Calculated properties

Rb2Mn(SeO4)2·6H2O (space group P21/c) / r²SCAN+U / E_above_hull: 0.0 meV atom⁻¹ / volumetric mass density: 2.79 g cm⁻³ [measured: density = 2.763 g/cm³]
(N2H6)(AsF3)F2 (space group Ama2) / r²SCAN+rVV10 / E_above_hull: 90 meV atom⁻¹ / cohesive energy per atom: 3.52 eV per atom / volumetric mass density: 2.72 g cm⁻³
monoclinic CoO6Sr2Ta (space group C2/m) / r²SCAN+U / E_above_hull: 0.0 meV atom⁻¹ / volumetric mass density: 7.23 g cm⁻³ / spin-orbit-corrected formation energy per atom: -2.869 eV per atom
monoclinic BiCrO5Zn (space group P21/c) / r²SCAN+U / E_above_hull: 80 meV atom⁻¹ / volumetric mass density: 6.11 g cm⁻³ / spin-orbit-corrected formation energy per atom: -1.583 eV per atom
Rb2Li3AlO4 (space group Ibam) / DFT (r2SCAN) / E_above_hull: 0.0 meV atom⁻¹ / cohesive energy per atom: 4.34 eV per atom / volumetric mass density: 3.55 g cm⁻³
Rb2CmF6 (space group P-62m) / DFT (r2SCAN) / E_above_hull: 31 meV atom⁻¹ / cohesive energy per atom: 4.48 eV per atom / volumetric mass density: 5.97 g cm⁻³ / total magnetization: 6 μB per formula unit / spin-orbit-corrected formation energy per atom: -3.342 eV per atom
orthorhombic AsPrTe (space group Pnma) / r²SCAN+rVV10 (remark: 4f levels left out) / E_above_hull: 0.0 meV atom⁻¹ / volumetric mass density: 6.89 g cm⁻³ / spin-orbit-corrected formation energy per atom: -1.435 eV per atom
monoclinic CuNa4O6Po (space group C2/c) / DFT (r2SCAN) / E_above_hull: 0.0 meV atom⁻¹ / cohesive energy per atom: 3.67 eV per atom / volumetric mass density: 5.16 g cm⁻³ / spin-orbit-corrected formation energy per atom: -1.332 eV per atom